{"compound": "molybdenum trioxide", "space_group": "P6₃", "system": "absolute temperature 600 K", "method": "DFT-r2SCAN", "frequency at which the normalised accumulated lattice thermal conductivity for 100 nm crystallites reaches 50% [cm^-1]": 89, "frequency at which the normalised accumulated lattice thermal conductivity for 100 nm crystallites reaches 90% [cm^-1]": 280}
{"compound": "CuCo₃Sn₂S₈", "space_group": "Imm2", "system": "absolute temperature 600 K", "method": "DFT-r2SCAN", "frequency at which the normalised accumulated lattice thermal conductivity for 100 nm crystallites reaches 50% [cm^-1]": 57, "frequency at which the normalised accumulated lattice thermal conductivity for 100 nm crystallites reaches 90% [cm^-1]": 148}
{"compound": "Ba3ScRhO6", "space_group": "R-3c", "system": "at 600 K", "method": "DFT-r2SCAN", "frequency at which the normalised accumulated lattice thermal conductivity for 100 nm crystallites reaches 50% [cm^-1]": 76, "frequency at which the normalised accumulated lattice thermal conductivity for 100 nm crystallites reaches 90% [cm^-1]": 278}
{"compound": "Zr₃Ni₄Bi₄", "space_group": "I4̄2m", "system": "absolute temperature 300 K", "method": "DFT-r2SCAN", "frequency at which the normalised accumulated lattice thermal conductivity for 100 nm crystallites reaches 50% [cm^-1]": 55, "frequency at which the normalised accumulated lattice thermal conductivity for 100 nm crystallites reaches 90% [cm^-1]": 113}
{"compound": "Pr2Ta2O7Cl2", "space_group": "C2/m", "system": "at 300 K", "method": "DFT-r2SCAN", "frequency at which the normalised accumulated lattice thermal conductivity for 100 nm crystallites reaches 50% [cm^-1]": 84, "frequency at which the normalised accumulated lattice thermal conductivity for 100 nm crystallites reaches 90% [cm^-1]": 284}
{"compound": "Sr₂LaPtO₆", "space_group": "P2₁/c", "system": "absolute temperature 300 K", "method": "DFT-r2SCAN", "frequency at which the normalised accumulated lattice thermal conductivity for 100 nm crystallites reaches 50% [cm^-1]": 58, "frequency at which the normalised accumulated lattice thermal conductivity for 100 nm crystallites reaches 90% [cm^-1]": 150}
{"compound": "MgZnSnSe₄", "space_group": "I4̄", "system": "absolute temperature 300 K", "method": "r2SCAN+rVV10", "frequency at which the normalised accumulated lattice thermal conductivity for 100 nm crystallites reaches 50% [cm^-1]": 43, "frequency at which the normalised accumulated lattice thermal conductivity for 100 nm crystallites reaches 90% [cm^-1]": 85}
{"compound": "SrBiO₃", "space_group": "R3", "system": "absolute temperature 300 K", "method": "DFT-r2SCAN", "frequency at which the normalised accumulated lattice thermal conductivity for 100 nm crystallites reaches 50% [cm^-1]": 49, "frequency at which the normalised accumulated lattice thermal conductivity for 100 nm crystallites reaches 90% [cm^-1]": 136}
{"compound": "Ni₂PdF₈", "space_group": "C2/m", "system": "absolute temperature 300 K", "method": "r2SCAN+U", "frequency at which the normalised accumulated lattice thermal conductivity for 100 nm crystallites reaches 50% [cm^-1]": 67, "frequency at which the normalised accumulated lattice thermal conductivity for 100 nm crystallites reaches 90% [cm^-1]": 175}
{"compound": "RhAs2", "space_group": "P21/c", "system": "at 600 K", "method": "DFT-r2SCAN", "frequency at which the normalised accumulated lattice thermal conductivity for 100 nm crystallites reaches 50% [cm^-1]": 103, "frequency at which the normalised accumulated lattice thermal conductivity for 100 nm crystallites reaches 90% [cm^-1]": 188}
{"compound": "AmOBr", "space_group": "P4/nmm", "system": "at 600 K", "method": "r2SCAN+rVV10", "frequency at which the normalised accumulated lattice thermal conductivity for 100 nm crystallites reaches 50% [cm^-1]": 62, "frequency at which the normalised accumulated lattice thermal conductivity for 100 nm crystallites reaches 90% [cm^-1]": 357}
{"compound": "CsDyS₂", "space_group": "P6₃/mmc", "system": "absolute temperature 300 K", "method": "r2SCAN+rVV10", "frequency at which the normalised accumulated lattice thermal conductivity for 100 nm crystallites reaches 50% [cm^-1]": 60, "frequency at which the normalised accumulated lattice thermal conductivity for 100 nm crystallites reaches 90% [cm^-1]": 114}
{"compound": "ErAgTe₂", "space_group": "P4̄2₁m", "system": "absolute temperature 300 K", "method": "r2SCAN+rVV10", "frequency at which the normalised accumulated lattice thermal conductivity for 100 nm crystallites reaches 50% [cm^-1]": 32, "frequency at which the normalised accumulated lattice thermal conductivity for 100 nm crystallites reaches 90% [cm^-1]": 89}
{"compound": "BaZrN₂", "space_group": "P4/nmm", "system": "absolute temperature 300 K", "method": "DFT-r2SCAN", "frequency at which the normalised accumulated lattice thermal conductivity for 100 nm crystallites reaches 50% [cm^-1]": 115, "frequency at which the normalised accumulated lattice thermal conductivity for 100 nm crystallites reaches 90% [cm^-1]": 476}
{"compound": "CoAl₃O₆", "space_group": "R3", "system": "absolute temperature 600 K", "method": "r2SCAN+U", "frequency at which the normalised accumulated lattice thermal conductivity for 100 nm crystallites reaches 50% [cm^-1]": 182, "frequency at which the normalised accumulated lattice thermal conductivity for 100 nm crystallites reaches 90% [cm^-1]": 407}
{"compound": "hexagonal TlNiF₃", "space_group": "P6₃/mmc", "system": "absolute temperature 300 K", "method": "r2SCAN+U", "frequency at which the normalised accumulated lattice thermal conductivity for 100 nm crystallites reaches 50% [cm^-1]": 43, "frequency at which the normalised accumulated lattice thermal conductivity for 100 nm crystallites reaches 90% [cm^-1]": 239}